Computed values

Compound, Symmetry, Theory, Bulk modulus [GPa]
Au4AgSn3, "Pmm2, #25", PET-OMat-S (machine-learned potential), 75